1. Rb2BiCuCl6 (space group Fm-3m): HSEsol cell volume V (Z = 4) 1098 Å³, volume per atom 27.45 Å³
2. Sc5Hf3C8 (space group #166): SevenNet-l3i5 (machine-learned potential) unit cell volume (hexagonal axes, 48 atoms) 610.5 Å³
3. copper disulphide (space group #166): PET-OMAD-S (machine-learned potential) unit-cell volume (hexagonal axes) 150.3 Å³, number of atoms in the cell 9
4. Ta2NbS6 (space group P-31m): vdW-DF-cx volume of the conventional unit cell (Z = 1) 168.3 Å³, volume per atom 18.70 Å³